monoclinic Hf2NbC2 [C2/c, No. 15] was studied in r²SCAN, where its absorption of a small sphere in water (400 to 700 nm) equals 15 μm²/μm³ and its absorption of a small sphere in water (700 to 1350 nm) equals 6.7 μm²/μm³.
orthorhombic CsInTe [Cmcm, No. 63] was studied in PET-OMat-S (machine-learned potential), where its formation energy equals -0.7 eV/atom.
Holes in trigonal YCu3S3 [P-31m, No. 162] was studied in HSE06 + spin-orbit coupling, where its Seebeck coefficient at 300 K (doping 1e+18 per cm³) equals 497 μV/K, its Seebeck coefficient at 300 K (doping 1e+19 per cm³) equals 301 μV/K, its Seebeck coefficient at 300 K (doping 1e+20 per cm³) equals 130 μV/K and its Seebeck coefficient at 300 K (doping 1e+21 per cm³) equals 63 μV/K.
A (100) slab of monoclinic CuBS2 [P2_1, No. 4] (outermost layer S, subsurface Cu, from the bulk band edges) was studied in HSE, where its surface electron affinity equals 4.1 eV.
Ge-site Se (SeGe) in spinel Ni2GeO4 (1 in 8) was studied in r²SCAN, where its substitution energy equals 5.2 eV.
Within r²SCAN, cubic ScTiCuZn [F-43m, No. 216] is found to have an interband ε2 (0.5 eV) of 63, an interband ε2 (0.75 eV) of 36, an interband ε2 (1 eV) of 29, an interband ε2 (1.25 eV) of 18, an interband ε2 (1.5 eV) of 15 and an interband ε2 (2 eV) of 8.5.
Within HSE, Ba6Se3Te2S [C2/m] is found to have a calculated band gap of 2.6 eV.
A (110) slab of MgCu2-type BaPd2 (outermost layer BaPd, subsurface Pd) was studied in r²SCAN, where its work function equals 2.2 eV.
a film of TaIr3 (110) (Pm-3m) on NbSi2 (10-10) (P6_222), lattice match 2 was studied in r²SCAN+rVV10, where its work of separation equals 6.53 J/m², its shortest distance across equals 2.44 Å and its contact potential equals -0.193 eV.
Holes in Na2YbCdSb2 [Pmc21] was studied in r²SCAN + spin-orbit coupling (remark: The undoped crystal's own electrons and holes change the coefficient by 10 μV/K or more up to 10²¹ per cm³ at 300 K, up to 10²¹ at 600 K and up to 10²¹ at 900 K, and the second set's often at heavier doping and lower temperature too. Those values, of which some even have their sign reversed, hang on the overlap, and on giving electrons and holes the same relaxation time. r2SCAN can close a real gap. HSE06 gives these bands a gap of 0.68 eV; The holes are so heavy that they may hop rather than move in bands, which the calculation assumes), where its Seebeck coefficient at 300 K (doping 1e+18 per cm³) equals -122 μV/K, its Seebeck coefficient at 300 K (doping 1e+19 per cm³) equals -122 μV/K, its Seebeck coefficient at 300 K (doping 1e+20 per cm³) equals -127 μV/K and its Seebeck coefficient at 300 K (doping 1e+21 per cm³) equals -126 μV/K.
Within r²SCAN+rVV10, monoclinic SiSe2 [P2_1/c, No. 14] is found to have an isochoric specific heat at 298 K of 0.355 J/(g K).
Within HSE, trigonal SrCrTeO6 [P312, No. 149] is found to have a calculated least direct gap of 2.92 eV and a calculated band gap with spin-orbit coupling of 2.92 eV.
trigonal Ba2CuZnO2Se2 [P3m1, No. 156] (at 300 K) was studied in r²SCAN, where its frequency below which heat is carried (50%) equals 45 cm-1 and its frequency below which heat is carried (90%) equals 113 cm-1.
RbLi2(NH2)3 [Cmcm] was studied in r²SCAN+rVV10, where its gap slope with pressure equals 124 meV/GPa, its calculated gap slope with log volume equals -2.87 eV, its calculated least direct gap slope with log volume equals -2.87 eV and its hydrostatic bulk modulus equals 23.1 GPa.
cubic NiIr7 [Fm-3m, No. 225] was studied in PBEsol+DMFT at 600 K with a fixed double counting, where its magnetic ions' share of the states at the poorer edge of the gap by DMFT, taken as 0 if there is no gap or a wide band sets it equals 0.00 %.
Within r²SCAN+rVV10, monoclinic UO2(H2PO2)2·H2O [P2_1/c, No. 14] is found to have a rms displacement along one axis at 0 K (U) of 0.035 Å, a rms displacement along one axis at 0 K (H) of 0.148 Å, a rms displacement along one axis at 0 K (P) of 0.058 Å and a rms displacement along one axis at 0 K (O) of 0.073 Å.
Within MACE-MPA-0 (machine-learned potential), orthorhombic Ba3GeO [Imma, No. 74] is found to have a volume of 32 Å³/atom.
SrGeN2 [P21/c] was studied in r²SCAN, where its energy above hull equals 30 meV/atom, its cohesive energy equals 4.52 eV/atom and its density equals 5.14 g/cm³.
monoclinic NbOI3 [C2, No. 5] was studied in r²SCAN+rVV10, where its bulk modulus equals 17 GPa.
Within r²SCAN, monoclinic Hf4PtSi5 [P2_1/m, No. 11] is found to have a formation energy of -0.7 eV/atom.
InGaWO6 [P-31c] (at 600 K) was studied in r²SCAN, where its lattice thermal conductivity equals 3.3 W/(m K), its isotopically pure lattice thermal conductivity equals 3.3 W/(m K), its lattice thermal conductivity in 100 nm grains equals 2.6 W/(m K), its lattice thermal diffusivity equals 0.99 mm²/s, its isochoric heat capacity equals 3.35 MJ/(m³ K) and its heat capacity weighted anharmonic linewidth percent of frequency equals 6.3.
hexagonal LaFe6Si6 [P6/mmm, No. 191] was studied in r²SCAN, where its unscreened plasma energy of free electrons equals 2.04 eV, its least unscreened plasma energy over polarisations equals 1.69 eV, its lowest plasmon equals 17.30 eV, its sunlight absorbed by an opaque piece equals 47 %, its daylight through a 10 nm film equals 22 % and its width of hyperbolic range equals 0.00 eV.
Within r²SCAN+rVV10, tetragonal ordered Ag3Ta0.5Nb0.5S4 [P-4m2, No. 115] is found to have a highest phonon frequency of 398 cm-1, a mean phonon frequency of 186 cm-1, a Debye temperature of the mean phonon frequency of 358 K, a widest phonon gap of 99 cm-1, a zero point energy of 34.7 meV/atom and an isochoric specific heat at 298 K of 0.310 J/(g K).
Within HSE, tetragonal CaY2GeC [P4/mmm, No. 123] is found to have a calculated band gap of 0.0 eV.